Calculated properties

According to PBE, tetragonal KMnP (potassium manganese phosphide) (No. 129) has a total spin moment of 0.00 μB per formula unit.

At the r²SCAN level, orthorhombic intermetallic Co4Pd3Ru (No. 71) (remark: another spin order may be lower) shows a magnetic moment of 10.85 μB per formula unit.

At the LDA level, Mg3Zn3Y4Mn2 (I4/mmm) (remark: another spin order may be lower) shows a total magnetic moment per formula unit of 6.92 μB.

At the PBEsol+SOC level, tetragonal BaLaMn2S5 (barium lanthanum manganese sulfide) (No. 123) (remark: other calculations of this phase find no net moment) shows a total spin moment per formula unit of 8.48 μB.

At the HSE06 level, monoclinic AlBe8Mg2LiN8 (No. 12) shows a magnetic moment of 0.00 μB per formula unit.

According to r²SCAN, tetragonal intermetallic Ti5Co3Al2 (No. 123) (remark: doubtful: two programs disagree under PBEsol; another spin order may be lower) has a total spin moment per formula unit of 4.59 μB.

According to PBEsol, hexagonal intermetallic Y2TiAu6 (No. 191) (remark: another spin order may be lower) has a net moment per formula unit of 0.58 μB.

At the LDA level, monoclinic VSnS4 (vanadium tin sulfide) (No. 10) (remark: not the ground state) shows a net magnetic moment of 0.00 μB/formula unit.

According to r2SCAN+rVV10, rhombohedral LuCr3Se6 (lutetium chromium selenide) (No. 148) has a total spin moment of 9.0 μB/formula unit.

At the r²SCAN level, orthorhombic intermetallic Ti2Nb2CoAl7 (No. 44) (remark: another spin order may be lower) shows a total magnetic moment per formula unit of 1.55 μB.

At the r²SCAN level, betaII-VLi3O4 shows a total spin moment of 0.00 μB per formula unit.

At the r2SCAN+U level, Sr4Cr3O10 (I4/mmm) shows a magnetic moment of 0.00 μB per formula unit.

According to TM, rhombohedral CrHfF6 (chromium hafnium fluoride) (No. 148) (remark: another spin order may be lower) has a total spin moment of 4.0 μB/formula unit.

According to r²SCAN, cubic intermetallic FeGaPb (No. 216) (remark: not the ground state) has a magnetic moment per formula unit of 2.43 μB.

According to B3LYP, hexagonal intermetallic Y5Pb3 (No. 193) has a magnetic moment of 0.00 μB/formula unit.

At the r2SCAN+rVV10 level, cubic intermetallic Au3Sn (No. 221) shows a total spin moment of 0.00 μB/formula unit.